At the PBEsol+U+SOC level, ordered CdS$_{0.25}$Se$_{0.5}$Te$_{0.25}$ (P$\bar{4}$m2) shows a volume of 29 Å³/atom. At the r2SCAN+rVV10 level, glassy Si–B–O–N (23.7 at.% Si, 17.1 at.% B, 31.4 at.% O and 27.8 at.% N) (remark: a learned potential made the glass) shows a harmonic heat capacity (100 K) of 0.222 J/(g K), a harmonic heat capacity (150 K) of 0.377 J/(g K), a harmonic heat capacity (200 K) of 0.520 J/(g K), a harmonic heat capacity (250 K) of 0.648 J/(g K), a harmonic heat capacity (300 K) of 0.759 J/(g K) and a harmonic heat capacity (400 K) of 0.934 J/(g K).